DFT results

Calculations on I (Immm) with r²SCAN+rVV10 yield an interband contribution to ε_2 at 0.5 eV of 1.7, an interband contribution to ε_2 at 0.75 eV of 1.3, an interband contribution to ε_2 at 1 eV of 0.78, an interband contribution to ε_2 at 1.25 eV of 0.50, an interband contribution to ε_2 at 1.5 eV of 0.30 and an interband contribution to ε_2 at 2 eV of 0.11. Calculations on FeLaSc2 (No. 123) with DFT (r2SCAN) yield an interband contribution to ε_2 at 0.5 eV of 40, an interband contribution to ε_2 at 0.75 eV of 32, an interband contribution to ε_2 at 1 eV of 31, an interband contribution to ε_2 at 1.25 eV of 28, an interband contribution to ε_2 at 1.5 eV of 27 and an interband contribution to ε_2 at 2 eV of 19.